First-principles data

compound & symmetry & functional & remark & result \\
\hline
ZrV$_{2}$WN$_{2}$ & P2$_{1}$/m & PET-MAD-S 1.6 (machine-learned potential) & - & cell volume (Z = 2) 142.2 Å³ \\
Mn$_{2}$TiS$_{6}$ & P$\bar{3}$m1 & r2SCAN+rVV10 & - & cell volume 167.4 Å³; number of formula units Z 1 \\
LiGaSe2 & P-4m2 & GGA-PBEsol & - & unit cell volume (Z = 1) 90.74 Å³ \\
Cs$_{4}$TiSnCl$_{12}$ & P4/mmm & PET-MAD-S 1.6 (machine-learned potential) & - & volume of the conventional unit cell 560.7 Å³; number of atoms in the cell 18; volume per atom 31.15 Å³ \\
RuCuAl & Imma & r2SCAN meta-GGA & - & volume of the conventional unit cell 154.9 Å³; number of atoms in the cell 12; volume per atom 12.91 Å³ \\
SnO & Fm$\bar{3}$m & optB88-vdW & - & cell volume V 138.8 Å³; number of formula units Z 4 \\
TiSe2S & P21/m & GFN1-xTB (tight binding) & - & unit-cell volume 140.5 Å³; number of atoms in the cell 8 \\
SrSnF$_{6}$ & R$\bar{3}$ & GAM & - & unit-cell volume (hexagonal axes) 516.9 Å³; number of formula units Z 3 \\
Gd$_{3}$Cu$_{3}$Sb$_{4}$ & I$\bar{4}$3d & r2SCAN meta-GGA & - & unit cell volume (40 atoms) 892.8 Å³; volume per atom 22.32 Å³ \\
HfTiSi2 & R-3m & PET-OMAD-S (machine-learned potential) & doubtful: it relaxed to a cell whose proportions differ from the given one's by over 8% & volume of the conventional unit cell (hexagonal axes, 12 atoms) 206.0 Å³ \\
SrAgSBr & P4/nmm & r2SCAN meta-GGA & - & volume of the unit cell (8 atoms) 207.2 Å³; volume per atom 25.90 Å³ \\
Zn$_{2}$Cd$_{3}$STe$_{4}$ & P1 & Stillinger-Weber (force field) & - & volume of the unit cell (10 atoms) 296.9 Å³ \\